DFT results

| Compound | Space group | System | Functional | Remark | Energy of cleavage [J m⁻²] |
|---|---|---|---|---|---|
| MoSe2 | P21/m | sheet, 1 layer | SevenNet-0+D3(BJ) (machine-learned potential) | doubtful | 0.53 |
| BiSbTe3 | #160 | sheet, 3 ML | LDA | - | 0.31 |
| 1T-SnSSe | - | sheet, 1L | PET-OMat-S+D3(BJ) (machine-learned potential) | - | 0.34 |
| In2TeSe | #156 | sheet, 2 ML | rev-vdW-DF2 | - | 0.26 |
| Ga4SeS3 | #8 | sheet, 3 ML | SevenNet-0+D3(BJ) (machine-learned potential) | - | 0.30 |
| ZrSnSe4 | #10 | sheet, 1L | PBE+D3(BJ) | - | 0.40 |
| Mo5Se7Te3 | #8 | sheet, 2 ML | PBE+D3(BJ) | - | 0.60 |
| MoReS4 | #12 | sheet, 2 ML | LDA | - | 0.39 |
| BN | P-6m2 | sheet, 3 layers | rVV10 | - | 0.48 |
| ZrTiSe4 | #10 | sheet, 2 ML | PBE+D3(BJ) | - | 0.53 |
| WMoO6 | #26 | sheet, 1L | rev-vdW-DF2 | - | 0.30 |
| beta-GaS | - | sheet, 1L | PBE+D3(BJ) | - | 0.28 |